Q: What does r2SCAN0 give for LiBeF3 (space group Pbca)?
A: The unit-cell volume is 730.4 Å³ and the number of formula units Z is 16.

Q: What does vdW-DF3-opt2 give for HgZrS2 (space group P-1)?
A: The unit-cell volume (Z = 2) is 200.1 Å³ and the volume per atom is 25.01 Å³.

Q: What does r2SCAN give for La2AsTe (space group P4/mmm)?
A: The unit-cell volume (Z = 1) is 127.6 Å³ and the volume per atom is 31.91 Å³.

Q: What does PBE give for Ca5Ag3 (space group I4/mcm)?
A: The unit-cell volume is 959.0 Å³ and the number of formula units Z is 4.

Task: estimate the r2SCAN result for Mn4CuAl5 (space group P4/mmm).
Answer: unit-cell volume (10 atoms) 133.0 Å³

Q: What does r2SCAN give for CuP2 (space group P21/c)?
A: The unit-cell volume (12 atoms) is 191.7 Å³ and the volume per atom is 15.97 Å³.

Task: estimate the PBE result for bcc Fe.
Answer: unit-cell volume (2 atoms) 22.67 Å³ and volume per atom 11.33 Å³

Q: What does PBE give for CuSb2Se4 (space group P3m1)?
A: The unit-cell volume (Z = 1) is 185.8 Å³.

Q: What does r2SCAN give for Fe3Co2Ir3 (space group R-3m)?
A: The unit-cell volume (hexagonal axes, Z = 3) is 313.2 Å³.

Q: What does r2SCAN+rVV10 give for Na2TiSb2Se6 (space group C2/m)?
A: The unit-cell volume is 560.1 Å³, the number of formula units Z is 2 and the volume per atom is 25.46 Å³.

Q: What does PET-OMat-S (machine-learned potential) give for Sn5Ge3 (space group P-43m)?
A: The unit-cell volume is 253.6 Å³ and the number of formula units Z is 1.

Task: estimate the BEEF-vdW result for CaLa3Fe4C4 (space group I4mm).
Answer: unit-cell volume 406.4 Å³, number of formula units Z 2 and volume per atom 16.93 Å³

Q: What does r2SCAN+rVV10 give for Y2O2(O2) (space group C2/m)?
A: The unit-cell volume (48 atoms) is 645.6 Å³.

Q: What does r2SCAN+U+rVV10 give for α-MoCl4 (space group C2/m)?
A: The unit-cell volume (Z = 4) is 493.6 Å³.

Q: What does r2SCAN give for KCrAlH6 (space group P-6m2)?
A: The unit-cell volume is 97.38 Å³, the number of atoms in the cell is 9 and the volume per atom is 10.82 Å³.

Q: What does HSE06 give for LiF (space group Pm-3n)?
A: The unit-cell volume is 147.2 Å³ and the number of atoms in the cell is 12.

Q: What does r2SCAN give for Mg63Zn8GeN48 (space group P3)?
A: The unit-cell volume is 1489 Å³ and the number of atoms in the cell is 120.

Q: What does PBEsol give for Ca2IrAlO6 (space group C2/m) (remark: doubtful)?
A: The unit-cell volume is 215.0 Å³, the number of atoms in the cell is 20 and the volume per atom is 10.75 Å³.

Task: estimate the BEEF-vdW result for Ba3PCl3 (space group Pm-3m).
Answer: unit-cell volume (Z = 1) 267.6 Å³

Q: What does HSE06 give for Cu2ZnGeS2Te2 (space group C2)?
A: The unit-cell volume is 365.5 Å³ and the number of formula units Z is 2.

Task: estimate the HSE06 result for ZrV2O5 (space group Cmcm).
Answer: unit-cell volume 392.6 Å³ and number of formula units Z 4

Q: What does r2SCAN+D3(BJ) give for MgZn4STe4 (space group I-4)?
A: The unit-cell volume is 538.8 Å³ and the number of formula units Z is 2.

Q: What does PET-OMAD-S (machine-learned potential) give for CaMgPd2Ge2 (space group P-3m1)?
A: The unit-cell volume (Z = 1) is 110.6 Å³ and the volume per atom is 18.44 Å³.

Q: What does r2SCAN give for ZrTi4Mo (space group P-3m1)?
A: The unit-cell volume is 107.5 Å³, the number of atoms in the cell is 6 and the volume per atom is 17.92 Å³.

Q: What does PBEsol give for InGa3V4O16 (space group C2)?
A: The unit-cell volume is 479.1 Å³ and the number of formula units Z is 2.

Q: What does MACE-MPA-0 (machine-learned potential) give for V4Ni2P3 (space group Amm2)?
A: The unit-cell volume is 214.5 Å³ and the number of formula units Z is 2.

Q: What does LDA give for LaCo2B2 (space group I4/mmm)?
A: The unit-cell volume is 125.4 Å³ and the number of atoms in the cell is 10.

Q: What does r2SCAN give for NiIn2Te4 (space group I4/m)?
A: The unit-cell volume is 459.6 Å³, the number of atoms in the cell is 14 and the volume per atom is 32.83 Å³.

Q: What does r2SCAN+rVV10 give for SrAl2HfO6 (space group R32)?
A: The unit-cell volume (hexagonal axes) is 302.8 Å³ and the number of atoms in the cell is 30.

Task: estimate the r2SCAN result for TiVWMo3 (space group P21/m).
Answer: unit-cell volume (Z = 2) 183.1 Å³

Q: What does r2SCAN+rVV10 give for YBiZrO5 (space group R3m)?
A: The unit-cell volume (hexagonal axes, Z = 3) is 313.4 Å³.

Task: estimate the r2SCAN result for ThAsS (space group P4/nmm).
Answer: unit-cell volume (Z = 2) 135.4 Å³